Simulation summary

DFT (r2SCAN) predicts that a-ZnO–HfO2–MgO (61 mol% ZnO, 24 mol% HfO2, 15 mol% MgO) (remark: a learned potential made the glass) has a static relative permittivity of 14.545.
DFT (r2SCAN) gives a-Ge47Sb9Te15Se29 (at.%) (remark: a learned potential made the glass) a static relative permittivity of 25.427.
DFT (r2SCAN) predicts that a-Si0.72B0.22Mg0.06O0.99N0.56 (remark: a learned potential made the glass) has a static relative permittivity of 6.02.
DFT (r2SCAN) gives a-SnO2-ZnO-In2O3 (molar ratio 44.7:43.6:11.7) (remark: a learned potential made the glass) a static relative permittivity of 14.337.